Simulation summary

We ran r2SCAN with HSE06 band edges on P on O's site in wurtzite ZnO (P63mc) and found that its zero-phonon energy for hole capture at a centre of charge -1 is 1.86 eV and its average phonon energy for hole capture in charge state -1 is 47 meV.
When As3 Ga5 Se3 (Pmm2) is calculated with HSE06, on the structure from r2SCAN+rVV10, of the electrons alone, at long wavelengths, the birefringence at the HSE06 level is 0.030 and the refractive index n (HSE06) is 2.903.
When CuAu-I-type Ga₂SbAs is calculated with HSE06 with spin–orbit coupling, the carrier concentration n = p in the undoped material at 300 K is 1e+14 per cm³, the carrier concentration n = p in the undoped material at 600 K is 5.5e+16 per cm³ and the carrier concentration n = p in the undoped material at 900 K is 7e+17 per cm³.
When C1 Ga1 N1 Zr3 (P-3m1) is calculated with r2SCAN, the per-atom electron population of the occupied C(2p) states is 3.3, the normalized first moment of the occupied C 2p projected density of states about EF is -3.02 eV, the per-atom electron population of the occupied N(2p) states is 4.1 and the normalized first moment of the occupied N 2p projected density of states about EF is -5.17 eV.